* Se$_{8}$Sr$_{6}$Zr (Fm$\bar{3}$m, cubic): r²SCAN unit cell volume (Z = 4) 1901 Å³
* CdGeNSr$_{2}$ (P2$_{1}$/m, monoclinic): r²SCAN unit cell volume (Z = 2) 249.9 Å³
* Co$_{4}$GaY (Cccm, orthorhombic): r²SCAN cell volume V 348.2 Å³, number of formula units Z 4, volume per atom 14.51 Å³
* ZrS3 (P21/m): rev-vdW-DF2 conventional cell volume 165.7 Å³, number of formula units Z 2, volume per atom 20.71 Å³
* TiGeO4 (Cmmm): GGA-PBEsol unit cell volume (12 atoms) 119.7 Å³
* F$_{4}$MgSr (P4/mmm, tetragonal): GGA-PBEsol conventional cell volume 78.48 Å³, number of atoms in the cell 6, volume per atom 13.08 Å³
* Zr6In2N (Fm-3m): HSE volume of the unit cell (Z = 4) 725.8 Å³
* CoFe$_{2}$Li$_{3}$O$_{6}$ (C2/m, monoclinic): r²SCAN+U unit cell volume (Z = 2) 217.2 Å³
* Cd3S2Se (Fdd2): HSE unit cell volume (96 atoms) 2554 Å³, volume per atom 26.60 Å³
* MoS$_{4}$Sr (I4$_{1}$/amd, tetragonal): GGA-PBEsol unit cell volume (24 atoms) 673.3 Å³
* BeHgMnTe3 (Imm2): GGA-PBEsol (remark: not the ground state) volume of the conventional unit cell (Z = 2) 342.6 Å³, volume per atom 28.55 Å³
* TiSn2S6 (P-3m1): PBE+D3(BJ) unit cell volume (9 atoms) 190.4 Å³, volume per atom 21.15 Å³
* Rb8IrSi45 (P-4m2): r²SCAN unit cell volume (54 atoms) 1119 Å³
* Lu2IrPd (Fm-3m): r²SCAN conventional cell volume 307.7 Å³, number of atoms in the cell 16, volume per atom 19.23 Å³
* BaCrF5 (C2/c): r²SCAN+rVV10 volume of the conventional unit cell 401.8 Å³, number of formula units Z 4
* Y2AuO4 (I4/mmm): GGA-PBEsol unit cell volume (Z = 2) 186.2 Å³
* NbNi$_{2}$Si (P2$_{1}$, monoclinic): r²SCAN unit cell volume 297.1 Å³, number of atoms in the cell 24
* Fe3CoPtNi5 (Pm): MACE-MPA-0 (machine-learned potential) cell volume V (Z = 1) 118.4 Å³
* Ge$_{3}$S$_{2}$Se (C2/c, monoclinic): PET-OMat-S (machine-learned potential) unit-cell volume (24 atoms) 506.5 Å³
* NaLiBe2As2 (P-3m1): PET-OMAD-S (machine-learned potential) volume of the conventional unit cell 100.2 Å³, number of formula units Z 1
* B4N2PAs (Pmm2): PET-MAD-S 1.6 (machine-learned potential) unit-cell volume (8 atoms) 73.47 Å³, volume per atom 9.183 Å³
* Al$_{3}$Li (I4/mmm, tetragonal): MACE-MPA-0 (machine-learned potential) conventional cell volume 130.2 Å³, number of atoms in the cell 8
* Br$_{4}$CaCd (P2/m, monoclinic): PET-OMat-S+D3(BJ) (machine-learned potential) conventional cell volume (6 atoms) 183.1 Å³
* AsCsHgRu (Cmcm, orthorhombic): r²SCAN unit cell volume (Z = 4) 487.8 Å³, volume per atom 30.49 Å³